Calculated properties

[HSE06+D3] C4Cl3CoO4Si (R3): unit cell volume (hexagonal axes) = 779.4 Å³, number of formula units Z = 3
[DFT-r2SCAN] LaCu2Si (P63/mmc): unit-cell volume = 148.8 Å³, number of atoms in the cell = 8
[DFT-r2SCAN] Ba2SiS4 (P21/m): volume of the conventional unit cell (Z = 2) = 381.7 Å³
[SCAN] PbSn4Se5 (I4/mmm): unit-cell volume = 549.1 Å³, number of formula units Z = 2
[DFT-PBEsol] Al6AsPS4 (C2/m): volume of the conventional unit cell (Z = 2) = 403.2 Å³
[DFT-r2SCAN] K4CrAgSb2 (Pmma): volume of the conventional unit cell = 554.1 Å³, number of atoms in the cell = 16
[PET-OMAD-S (machine-learned potential)] KHgI3 (Pm-3m): unit cell volume = 204.4 Å³, number of atoms in the cell = 5
[DFT-r2SCAN] Zr5Ni3 (P4/mmm): unit-cell volume = 144.1 Å³, number of formula units Z = 1
[r2SCAN+rVV10] MgBeTe2 (P-4m2): unit cell volume = 110.4 Å³, number of atoms in the cell = 4
[DFT-r2SCAN] TmCuS2 (Pnma): unit cell volume (Z = 4) = 319.0 Å³, volume per atom = 19.94 Å³
[r2SCAN+rVV10] TiCCl5F3 (P-1): unit cell volume (Z = 2) = 406.6 Å³
[DFT-r2SCAN] Ga6P3NSb2 (Cm): conventional cell volume (Z = 2) = 503.9 Å³
[DFT-r2SCAN] CaB2C6 (Amm2): cell volume V = 206.1 Å³, number of atoms in the cell = 18
[SCAN+rVV10] Ba4MgZn (P4/mmm): cell volume V = 274.4 Å³, number of atoms in the cell = 6, volume per atom = 45.74 Å³
[DFT-r2SCAN] CsNaHg4 (P6/mmm): unit cell volume = 196.4 Å³, number of formula units Z = 1
[DFT-r2SCAN] NiRh3Si8 (Pm-3m): cell volume V = 173.4 Å³, number of atoms in the cell = 12
[DFT-r2SCAN] SrCuP (P-6m2): conventional cell volume (3 atoms) = 62.28 Å³, volume per atom = 20.76 Å³
[DFT-PBEsol] GeSb2Te4 (I-4m2): volume of the unit cell = 430.1 Å³, number of formula units Z = 2, volume per atom = 30.72 Å³
[SCAN] KPO3 (R3m): unit-cell volume (hexagonal axes) = 246.6 Å³, number of atoms in the cell = 15
[DFT-r2SCAN] CuAuF5 (P-1): unit cell volume = 95.76 Å³, number of formula units Z = 1
[DFT-r2SCAN] Rh4Pt2Al7 (R-3m): unit-cell volume (hexagonal axes) = 555.0 Å³, number of formula units Z = 3
[DFT-r2SCAN] CoNi (P4/nmm): volume of the unit cell = 42.50 Å³, number of formula units Z = 2
[DFT-PBEsol] La3AsS2 (Immm): volume of the unit cell = 310.0 Å³, number of formula units Z = 2
[DFT-r2SCAN] Cs2K2CdAsP (R3m): unit cell volume (hexagonal axes) = 891.0 Å³, number of atoms in the cell = 21
[DFT-HSE06] Sc3Ir2Ag3 (P-62m): unit cell volume (8 atoms) = 148.2 Å³
[BLYP] YCd (Pm-3m): cell volume (2 atoms) = 54.05 Å³
[PET-MAD-S 1.6 (machine-learned potential)] Ag2ZnIn (R3m): unit cell volume (hexagonal axes, 12 atoms) = 232.6 Å³
[DFT-r2SCAN] RbNaS (P-6m2): unit-cell volume (3 atoms) = 89.47 Å³
[vdW-DF2] Ba2Sn (I4/mmm): unit-cell volume = 300.2 Å³, number of atoms in the cell = 6
[DFT-r2SCAN] Pt3Mg (Pm-3m): conventional cell volume = 60.65 Å³, number of formula units Z = 1, volume per atom = 15.16 Å³
[DFT-HSE06] TiAl3-type TaPt3: unit cell volume = 123.8 Å³, number of formula units Z = 2
[DFT-HSE06] TaAu2 (Cmmm): unit cell volume = 102.5 Å³, number of formula units Z = 2